Computed values

BaGaAs [C2/m]
functional: r2SCAN+rVV10
wavelength (dip in reflectance): 660 nm
reflectance (dip in reflectance): 34 %

Mn$_{3}$Co$_{3}$Ga$_{2}$(001) [Pmmm], outermost layer MnGa, subsurface 2 Co
functional: r²SCAN
work function: 4.58 eV

BaPt$_{3}$Ge$_{2}$ [P6/mmm]
functional: r²SCAN
bulk modulus: 121 GPa

Ca5(PO4)3F [P63/m], electrons
functional: HSE06 + SOC
highest power factor over relaxation time (300 K): 2.9 ×10¹⁰ W/(m K² s)
highest power factor over relaxation time (600 K): 8.0 ×10¹⁰ W/(m K² s)
highest power factor over relaxation time (900 K): 14 ×10¹⁰ W/(m K² s)

Be2Sn2As3P [C2], (11-1) surface, ending in P over BeSn, from the bulk band edges
functional: r²SCAN
surface ionization energy: 5.23 eV

Ba$_{2}$Cu$_{3}$O$_{4}$Br$_{2}$ [I4/mmm]
functional: r2SCAN+U
mean Bader basin volume (Ba): 24.9 Å³
mean Bader basin volume (Cu): 12.9 Å³
mean Bader basin volume (O): 14.1 Å³
mean Bader basin volume (Br): 40.3 Å³

SrAg$_{2}$Al$_{3}$(10$\bar{1}$1) [P6/mmm], outermost layer half a plane of Ag, subsurface Al and, on the other side, outermost layer half a plane of Ag, subsurface SrAl$_{2}$
functional: r²SCAN
mean surface energy: 1.14 J/m²
mean tensile surface stress averaged over directions: 0.9 N/m

SrAgBr6 [P-1]
functional: r2SCAN+rVV10
energy above hull: 56 meV/atom
cohesive energy: 2.72 eV/atom
density: 4.17 g/cm³

La$_{3}$Ni$_{2}$Rh$_{4}$ [P$\bar{1}$]
functional: r²SCAN
states at the Fermi level per eV per atom of its element (La 5d): 0.37
states at the Fermi level per eV per atom of its element (La 4f): 0.052
states at the Fermi level per eV per atom of its element (Ni 3d): 0.70
states at the Fermi level per eV per atom of its element (Rh 4d): 0.50

film of Im$\bar{3}$m W (100) on Fd$\bar{3}$m Gd$_{2}$Ti$_{2}$O$_{7}$ (100)
functional: r2SCAN+rVV10 with HSE06 band edges
remark: this method failed a lab check: a barrier's change between two metals on one substrate; 4f levels left out
electron barrier: 0.458 eV
hole barrier: 4.03 eV

Hf2Pd2InSb [I-42d]
functional: r²SCAN
hole Frohlich coupling: 0.211
hole polaron binding: 5.0 meV
hole polaron mass: 0.70 m_e
mean longitudinal polar phonon: 24 meV

Zr$_{3}$NiN [Cmcm]
functional: r²SCAN
superconducting temperature at other mu star (0.10): 0.19 K
superconducting temperature at other mu star (0.16): 0.00 K